Cu5Zn2 (C2/c); DFT-r2SCAN; field gradient Vzz (Zn) -0.84 ×10²¹ V/m²; field gradient's asymmetry (Zn) 0.40; quadrupole coupling size (Zn) 2.47 MHz; highest NQR line (Zn) 0.718 MHz
Ga₂Ni₈P (#71); DFT-r2SCAN; field gradient Vzz (Ga) -2.20 ×10²¹ V/m²; field gradient's asymmetry (Ga) 0.08; quadrupole coupling size (Ga) 9.08 MHz; highest NQR line (Ga) 4.55 MHz; field gradient Vzz (P) 5.40 ×10²¹ V/m²; field gradient's asymmetry (P) 0.11